First-principles data

Zr₃O₃N₂ (Cmcm) / r²SCAN shifted to the HSE06 gap / refractive index at 589 nm (along a): 2.43 / refractive index at 589 nm (along b): 2.24 / refractive index at 589 nm (along c): 2.29
Na₃InV₂O₈ (C2/m) / r²SCAN shifted to the HSE06 gap / refractive index at 589 nm (along b): 1.89 / refractive index at 589 nm (at 41° from c): 1.90 / refractive index at 589 nm (at 42° from a): 1.94
Li₂CuCl₃ (Imm2) / r²SCAN shifted to the HSE06 gap / refractive index at 589 nm (along a): 1.72 / refractive index at 589 nm (along b): 1.71 / refractive index at 589 nm (along c): 1.71
P₂Te₂O₉ (Cc) / r²SCAN shifted to the HSE06 gap / refractive index at 589 nm (at 28° from c): 1.91 / refractive index at 589 nm (along b): 1.93 / refractive index at 589 nm (at 15° from a): 1.99